DFT results

Cu4Ni3Co (space group R3m) | PBEsol+DMFT | theoretical band gap Eg: 0.00 eV
TbSO5H (space group P2_1/c) | HSE06 (remark: 4f levels left out) | theoretical band gap Eg: 7.57 eV
V3Te4Se2 (space group P3m1) | rVV10 | theoretical band gap Eg: 0.00 eV
Ba2PdCu3Ga4 (space group P-4m2) | WC | theoretical band gap Eg: 0.00 eV
Au2RuSc3 (space group P4/mmm) | r2SCAN | theoretical band gap Eg: 0.00 eV
AgBaSO (space group Pmmm) | HSE06 | theoretical band gap Eg: 0.00 eV
RuKCs2Cl6 (space group Fm-3m) | r²SCAN+rVV10 | theoretical band gap Eg: 0.53 eV
Zn2CdSTe2 (space group I-4m2), -3% uniaxial strain along [001] | DD-PBE0 | theoretical band gap Eg: 1.75 eV
Bi2O3 (space group I-43d) | HSE06 | theoretical band gap Eg: 3.93 eV; vs experimental value: Bi2O3 (P21/c): band gap 2.8 eV (approximate)
PbMgP2 (space group I-42d), on the lattice of MgGeP2 | r²SCANh | theoretical band gap Eg: 1.46 eV
D0a Ni3Ta | mBEEF | theoretical band gap Eg: 0.00 eV
Pb2Bi2S5, sheet, two layers, parallel, S over a deeper S | sX-LDA | theoretical band gap Eg: 1.02 eV
BaGeF6 (space group R-3m) | HSE06 | theoretical band gap Eg: 8.56 eV
ZrTeSe (space group P-3m1), statistically disordered mixed crystal | HSE06 | theoretical band gap Eg: 0.35 eV
In5Cu2 (space group C2/m) | HSE06 | theoretical band gap Eg: 0.00 eV
AuCuBa2O4 (space group P4/mmm), -3% biaxial strain in the (100) plane | HSE06 | theoretical band gap Eg: 0.00 eV
W3TeO12 (space group P1) | HSE06 | theoretical band gap Eg: 3.33 eV
MoCa3O5 (space group C2/m) | HSE06 | theoretical band gap Eg: 1.66 eV
Cu2Cr2O7 (space group C2/c) | r²SCAN+U | theoretical band gap Eg: 0.00 eV
MnCuO3F (space group Imma) | r²SCAN+U | theoretical band gap Eg: 0.00 eV
MgAl2O4 spinel (space group Fd-3m), -1% biaxial strain in the (110) plane | r²SCANh | theoretical band gap Eg: 7.17 eV
C16H12ClN3S (space group P-1) | HSE06 | theoretical band gap Eg: 2.88 eV
C28H28N2Ni2O14 (space group P-1) | HSE06 | theoretical band gap Eg: 3.61 eV
ScCu2YTe2Se2 (space group R3m) | HSE06 | theoretical band gap Eg: 1.20 eV